formula  space group  theory  unit cell volume (Z = 2) [Å³]
Ce2LaTl3Se6  C2/m  r2SCAN+rVV10  749.5